Simulation summary

SrPb$_{2}$BiAuS$_{5}$ in No. 8
functional: rev-vdW-DF2
formation energy per atom: -0.77 eV atom⁻¹

CoGa$_{2}$O$_{4}$ in No. 74, at a temperature of 300 K
functional: r2SCAN+U
cubic force at classical thermal amplitudes (% of harmonic): 16
100 × τ$_{4ph}$⁻¹/τ$_{total}$⁻¹ for heat-carrying modes: 3
percentage of lattice thermal conductivity from wave-like tunnelling: 2

Sc2Pd6Al in R-3m
functional: r²SCAN
magnitude of the Pd quadrupole coupling constant: 151 MHz
max. NQR freq. (Pd): 45.1 MHz
electric field gradient V$_{zz}$ at Al: -2.86 ×10²¹ V/m²
asymmetry parameter of the electric field gradient at Al: 0.00
magnitude of the Al quadrupole coupling constant: 10.1 MHz
max. NQR freq. (Al): 3.04 MHz

baddeleyite-type HfO$_{2}$, Sn-N pair ($\mathrm{Sn_{Hf}}$–$\mathrm{N_{i}}$)
functional: r²SCAN
charge-state transition level (+3/+2) referenced to the VBM: 0.32 eV
charge-state transition level (+2/+1) referenced to the VBM: 1.19 eV
charge-state transition level (+1/0) referenced to the VBM: 1.54 eV
charge-state transition level (0/-1) referenced to the VBM: 1.77 eV
charge-state transition level (-1/-3) referenced to the VBM: 2.99 eV

ordered Hg$_{0.25}$Cd$_{0.75}$Te in No. 115, F replacing Te ($\mathrm{F_{Te}}$), Wyckoff site 2g, x = 0, y = 0.5, z = 0.13
functional: r2SCAN+rVV10 with HSE06 band edges
charge-state transition level (+1/-1) referenced to the VBM: 0.77 eV
charge-state transition level (+1/-1) under the CBM: 0.34 eV

C$_{11}$H$_{8}$IN$_{3}$O in No. 2
functional: r2SCAN+rVV10
K$_{0}$: 14 GPa

C$_{11}$H$_{10}$N$_{2}$O$_{2}$ in No. 4
functional: r2SCAN+rVV10
hull distance: 171 meV/atom
atomisation energy per atom: 5.14 eV atom⁻¹
calculated density: 1.48 g/cm^3

half-Heusler LiCdAs in F-43m
functional: r²SCAN
implicit (volume expansion) part of the temperature derivative of the energy gap at 300 K: -0.19 meV/K
band gap shift due to zero-point lattice expansion: -28 meV
implicit (lattice dilation) shift of E$_{g}$ at 300 K from its static-lattice value: -68 meV